Computed values

r²SCAN predicts that Ni5ZnS in P4/mmm has an electron occupation of the 3d subshell per nickel atom of 8.9, an occupied Ni 3d band center relative to the Fermi level of -1.98 eV, an electron occupation of the 3d subshell per zinc atom of 10, an occupied Zn 3d band center relative to the Fermi level of -7.11 eV, an electron occupation of the 3p subshell per sulfur atom of 4.6 and an occupied S 3p band center relative to the Fermi level of -7.29 eV.
r²SCAN+rVV10 predicts that CrGeOS in Amm2 has an electron occupation of the 2p subshell per oxygen atom of 4.9, an occupied O 2p band center relative to the Fermi level of -6.24 eV, an electron occupation of the 3p subshell per sulfur atom of 4.5 and an occupied S 3p band center relative to the Fermi level of -4.32 eV.
r²SCAN+rVV10 predicts that NaBa2O in Cmme has an electron occupation of the 5p subshell per barium atom of 5.9, an occupied Ba 5p band center relative to the Fermi level of -14.06 eV, an electron occupation of the 2p subshell per oxygen atom of 5.2 and an occupied O 2p band center relative to the Fermi level of -3.81 eV.
r²SCAN gives VFe2Ni9 in P4/mmm an electron occupation of the 3d subshell per vanadium atom of 4.0, an occupied V 3d band center relative to the Fermi level of -2.84 eV, an electron occupation of the 3d subshell per iron atom of 6.5, an occupied Fe 3d band center relative to the Fermi level of -3.90 eV, an electron occupation of the 3d subshell per nickel atom of 8.8 and an occupied Ni 3d band center relative to the Fermi level of -2.45 eV.
r²SCAN gives RhPtB in Pmn21 an electron occupation of the 4d subshell per rhodium atom of 8.2, an occupied Rh 4d band center relative to the Fermi level of -2.72 eV, an electron occupation of the 5d subshell per platinum atom of 8.8, an occupied Pt 5d band center relative to the Fermi level of -3.81 eV, an electron occupation of the 2p subshell per boron atom of 2.4 and an occupied B 2p band center relative to the Fermi level of -5.06 eV.
r²SCAN predicts that Na$_3$LiWO$_5$ in P$\bar{1}$ has an electron occupation of the 5d subshell per tungsten atom of 3.1, a barycentre of the filled part of the W 5d band referenced to the valence band edge E$_v$ of -3.97 eV, an electron occupation of the 2p subshell per oxygen atom of 5.1 and a barycentre of the filled part of the O 2p band referenced to the valence band edge E$_v$ of -1.90 eV.
r²SCAN predicts that SrIn$_4$ in C2/m has an electron occupation of the 5s subshell per indium atom of 1.2, an occupied In 5s band center relative to the Fermi level of -5.68 eV, an electron occupation of the 5p subshell per indium atom of 2.2 and an occupied In 5p band center relative to the Fermi level of -2.90 eV.
r²SCAN+U gives Ba2LaFe3O8 in P4/mmm an electron occupation of the 5p subshell per barium atom of 5.9, a barycentre of the filled part of the Ba 5p band referenced to the valence band edge E$_v$ of -11.34 eV, an electron occupation of the 5d subshell per lanthanum atom of 1.2, a barycentre of the filled part of the La 5d band referenced to the valence band edge E$_v$ of -3.92 eV, an electron occupation of the 4f subshell per lanthanum atom of 0.2 and a barycentre of the filled part of the La 4f band referenced to the valence band edge E$_v$ of -2.71 eV.
r²SCAN predicts that Ir2PdZn8 in Immm has an electron occupation of the 5d subshell per iridium atom of 8.7, an occupied Ir 5d band center relative to the Fermi level of -2.56 eV, an electron occupation of the 4d subshell per palladium atom of 9.6, an occupied Pd 4d band center relative to the Fermi level of -3.56 eV, an electron occupation of the 3d subshell per zinc atom of 10 and an occupied Zn 3d band center relative to the Fermi level of -7.49 eV.
r²SCAN+rVV10 predicts that RuPtSb$_6$ in C2/m has an electron occupation of the 5p subshell per antimony atom of 3.2 and an occupied Sb 5p band center relative to the Fermi level of -3.51 eV.
r²SCAN predicts that Co2NiPt9 in P4/mmm has an electron occupation of the 3d subshell per cobalt atom of 7.5, an occupied Co 3d band center relative to the Fermi level of -2.76 eV, an electron occupation of the 3d subshell per nickel atom of 8.7, an occupied Ni 3d band center relative to the Fermi level of -1.83 eV, an electron occupation of the 5d subshell per platinum atom of 9.0 and an occupied Pt 5d band center relative to the Fermi level of -3.63 eV.
r²SCAN+U+rVV10 gives RbCrVI$_6$ in P312 an electron occupation of the 5p subshell per iodine atom of 5.4 and a barycentre of the filled part of the I 5p band referenced to the valence band edge E$_v$ of -2.25 eV.
r²SCAN gives La$_{15}$FeGe$_9$ in P6$_3$mc an electron occupation of the 4s subshell per germanium atom of 1.4, an occupied Ge 4s band center relative to the Fermi level of -7.87 eV, an electron occupation of the 4p subshell per germanium atom of 3.0 and an occupied Ge 4p band center relative to the Fermi level of -1.71 eV.
r²SCAN predicts that Pt$_2$AlSn$_4$ in R$\bar{3}$m has an electron occupation of the 5p subshell per tin atom of 2.5 and an occupied Sn 5p band center relative to the Fermi level of -3.75 eV.
r²SCAN predicts that LaPdCuGa$_2$ in P4/nmm has an electron occupation of the 3d subshell per copper atom of 9.7, an occupied Cu 3d band center relative to the Fermi level of -3.18 eV, an electron occupation of the 4s subshell per gallium atom of 1.2, an occupied Ga 4s band center relative to the Fermi level of -6.41 eV, an electron occupation of the 4p subshell per gallium atom of 2.2 and an occupied Ga 4p band center relative to the Fermi level of -2.48 eV.
r²SCAN predicts that Ag$_2$ZnGa$_2$ in Cmc2$_1$ has an electron occupation of the 4d subshell per silver atom of 9.8, an occupied Ag 4d band center relative to the Fermi level of -5.42 eV, an electron occupation of the 3d subshell per zinc atom of 10, an occupied Zn 3d band center relative to the Fermi level of -7.85 eV, an electron occupation of the 4s subshell per gallium atom of 1.3 and an occupied Ga 4s band center relative to the Fermi level of -6.63 eV.
r²SCAN gives LuBiO$_4$ in I4$_1$/a an electron occupation of the 6p subshell per bismuth atom of 1.1, a barycentre of the filled part of the Bi 6p band referenced to the valence band edge E$_v$ of -3.79 eV, an electron occupation of the 2p subshell per oxygen atom of 4.9 and a barycentre of the filled part of the O 2p band referenced to the valence band edge E$_v$ of -1.96 eV.
r²SCAN+rVV10 gives La6Sn2BiSe3 in C2/m an electron occupation of the 5d subshell per lanthanum atom of 2.0, an occupied La 5d band center relative to the Fermi level of -2.44 eV, an electron occupation of the 4f subshell per lanthanum atom of 0.2, an occupied La 4f band center relative to the Fermi level of -1.77 eV, an electron occupation of the 5s subshell per tin atom of 1.3 and an occupied Sn 5s band center relative to the Fermi level of -6.69 eV.
r²SCAN gives YNi6Sn6 in Immm an electron occupation of the 4d subshell per yttrium atom of 2.5, an occupied Y 4d band center relative to the Fermi level of -3.03 eV, an electron occupation of the 3d subshell per nickel atom of 8.9, an occupied Ni 3d band center relative to the Fermi level of -1.85 eV, an electron occupation of the 5s subshell per tin atom of 1.4 and an occupied Sn 5s band center relative to the Fermi level of -7.97 eV.
r²SCAN+rVV10 predicts that C12H11ClN2O8 in C2/c has an electron occupation of the 2p subshell per carbon atom of 2.6, a barycentre of the filled part of the C 2p band referenced to the valence band edge E$_v$ of -4.82 eV, an electron occupation of the 1s subshell per hydrogen atom of 0.6, a barycentre of the filled part of the H 1s band referenced to the valence band edge E$_v$ of -6.06 eV, an electron occupation of the 2p subshell per oxygen atom of 4.7 and a barycentre of the filled part of the O 2p band referenced to the valence band edge E$_v$ of -2.55 eV.
r²SCAN+U gives Sr$_2$CrTaO$_6$ in I4/m an electron occupation of the 3d subshell per chromium atom of 4.1, a barycentre of the filled part of the Cr 3d band referenced to the valence band edge E$_v$ of -2.43 eV, an electron occupation of the 5d subshell per tantalum atom of 2.4, a barycentre of the filled part of the Ta 5d band referenced to the valence band edge E$_v$ of -4.69 eV, an electron occupation of the 2p subshell per oxygen atom of 5.1 and a barycentre of the filled part of the O 2p band referenced to the valence band edge E$_v$ of -3.22 eV.
r²SCAN predicts that BaTi10S16 in P-1 has an electron occupation of the 5p subshell per barium atom of 6.0, an occupied Ba 5p band center relative to the Fermi level of -14.15 eV, an electron occupation of the 3d subshell per titanium atom of 2.8, an occupied Ti 3d band center relative to the Fermi level of -3.09 eV, an electron occupation of the 3p subshell per sulfur atom of 4.7 and an occupied S 3p band center relative to the Fermi level of -4.11 eV.
r²SCAN+rVV10 gives Tl$_2$GeAs$_2$Te$_6$ in P$\bar{3}$ an electron occupation of the 4p subshell per germanium atom of 2.4, an occupied Ge 4p band center relative to the Fermi level of -4.85 eV, an electron occupation of the 4s subshell per arsenic atom of 1.8, an occupied As 4s band center relative to the Fermi level of -11.08 eV, an electron occupation of the 4p subshell per arsenic atom of 3.1 and an occupied As 4p band center relative to the Fermi level of -3.80 eV.
r²SCAN predicts that LaTaPt2Sn2 in Pmn21 has an electron occupation of the 5d subshell per platinum atom of 8.8, a barycentre of the filled part of the Pt 5d band referenced to the valence band edge E$_v$ of -4.04 eV, an electron occupation of the 5s subshell per tin atom of 1.4, a barycentre of the filled part of the Sn 5s band referenced to the valence band edge E$_v$ of -7.63 eV, an electron occupation of the 5p subshell per tin atom of 2.9 and a barycentre of the filled part of the Sn 5p band referenced to the valence band edge E$_v$ of -2.78 eV.
r²SCAN predicts that Sr8PdAg2 in C2/m has an electron occupation of the 4d subshell per palladium atom of 9.7, an occupied Pd 4d band center relative to the Fermi level of -3.13 eV, an electron occupation of the 4d subshell per silver atom of 9.9 and an occupied Ag 4d band center relative to the Fermi level of -5.09 eV.
r²SCAN predicts that Ca5AgGa4 in P4/mmm has an electron occupation of the 4d subshell per silver atom of 9.9, an occupied Ag 4d band center relative to the Fermi level of -4.88 eV, an electron occupation of the 4s subshell per gallium atom of 1.6, an occupied Ga 4s band center relative to the Fermi level of -5.86 eV, an electron occupation of the 4p subshell per gallium atom of 2.7 and an occupied Ga 4p band center relative to the Fermi level of -1.47 eV.
r²SCAN predicts that La2Pd3AgGa4 in P-4m2 has an electron occupation of the 4d subshell per silver atom of 9.7, an occupied Ag 4d band center relative to the Fermi level of -5.35 eV, an electron occupation of the 4s subshell per gallium atom of 1.2, an occupied Ga 4s band center relative to the Fermi level of -6.46 eV, an electron occupation of the 4p subshell per gallium atom of 2.1 and an occupied Ga 4p band center relative to the Fermi level of -2.52 eV.
r²SCAN+U gives Ga$_2$AlVO$_6$ in C2/c an electron occupation of the 4s subshell per gallium atom of 0.5, a barycentre of the filled part of the Ga 4s band referenced to the valence band edge E$_v$ of -7.43 eV, an electron occupation of the 4p subshell per gallium atom of 0.8, a barycentre of the filled part of the Ga 4p band referenced to the valence band edge E$_v$ of -5.30 eV, an electron occupation of the 3p subshell per aluminum atom of 0.6 and a barycentre of the filled part of the Al 3p band referenced to the valence band edge E$_v$ of -5.48 eV.
r²SCAN+rVV10 gives PuSn2I6 in C2/m an electron occupation of the 5p subshell per iodine atom of 5.2 and an occupied I 5p band center relative to the Fermi level of -4.50 eV.
r²SCAN gives ThRh$_2$Ge$_2$ in I4/mmm an electron occupation of the 4s subshell per germanium atom of 1.3, an occupied Ge 4s band center relative to the Fermi level of -9.61 eV, an electron occupation of the 4p subshell per germanium atom of 2.7 and an occupied Ge 4p band center relative to the Fermi level of -3.87 eV.
r²SCAN+U gives Ce(OH)$_2$Cl in P2$_1$/m an electron occupation of the 5d subshell per cerium atom of 1.1, a barycentre of the filled part of the Ce 5d band referenced to the valence band edge E$_v$ of -4.84 eV, an electron occupation of the 4f subshell per cerium atom of 1.2, a barycentre of the filled part of the Ce 4f band referenced to the valence band edge E$_v$ of -0.28 eV, an electron occupation of the 2p subshell per oxygen atom of 4.9 and a barycentre of the filled part of the O 2p band referenced to the valence band edge E$_v$ of -4.83 eV.
r²SCAN predicts that Ir$_3$ZnGa$_2$ in P4/mmm has an electron occupation of the 5d subshell per iridium atom of 8.2, an occupied Ir 5d band center relative to the Fermi level of -3.08 eV, an electron occupation of the 3d subshell per zinc atom of 10, an occupied Zn 3d band center relative to the Fermi level of -7.29 eV, an electron occupation of the 4s subshell per gallium atom of 1.0 and an occupied Ga 4s band center relative to the Fermi level of -8.43 eV.